DFT results

## monoclinic SbAs (space group No. 15)
r²SCAN+D3(BJ) results
cell volume V (16 atoms): 425.4 Å³

## monoclinic Na4SiCO6 (space group No. 5)
WC results
unit cell volume: 299.2 Å³
number of atoms in the cell: 24

## trigonal ZrSn3S5Te3 (space group No. 156)
r²SCAN+D3(BJ) results
conventional cell volume (12 atoms): 315.5 Å³

## tetragonal Cs3GeF7 (space group No. 127)
r²SCAN results
conventional cell volume: 436.5 Å³
number of atoms in the cell: 22
volume per atom: 19.84 Å³

## orthorhombic SrAu2 (space group No. 74)
r²SCAN results
volume of the conventional unit cell (12 atoms): 296.5 Å³

## tetragonal TiMnO4 (space group No. 119)
r²SCAN results
unit cell volume (12 atoms): 130.6 Å³

## tetragonal ScTaCo (space group No. 125)
r²SCAN results
volume of the conventional unit cell: 399.0 Å³
number of formula units Z: 8

## cubic K2CuSbCl6 (space group No. 225)
r²SCAN results
unit-cell volume (Z = 4): 1069 Å³